Calculated properties

With r2SCAN+rVV10, we obtain for Co3TiS5 [C2/m] a cell volume V (Z = 16) of 2156 Å³ and a volume per atom of 14.97 Å³. Calculations on ScMnC2 [P63/mmc] with r²SCAN yield a cell volume V (Z = 2) of 85.12 Å³ and a volume per atom of 10.64 Å³. With PBE, we obtain for Sn2Pb3Si3 [R3m] a cell volume V (hexagonal axes) of 777.8 Å³ and a number of formula units Z of 3. With r2SCAN+D3, we obtain for LuFe2O4 [R-3m] (remark: D3 may have made this false) a cell volume V (hexagonal axes, Z = 3) of 250.9 Å³ and a volume per atom of 11.95 Å³. With r2SCAN+U, we obtain for K4PdPu3O12 [Im-3m] a cell volume V of 592.8 Å³ and a number of atoms in the cell of 40. Calculations on ScInSe3 [Cmc2_1] with HSE06+D3 yield a cell volume V (Z = 4) of 505.8 Å³. With MS-B86bl, we obtain for Al5NAs2Sb2 [Cm] a cell volume V of 469.9 Å³, a number of atoms in the cell of 20 and a volume per atom of 23.50 Å³. Calculations on WP2 [Immm] with PET-OMat-S (machine-learned potential) yield a cell volume V of 182.1 Å³ and a number of atoms in the cell of 12.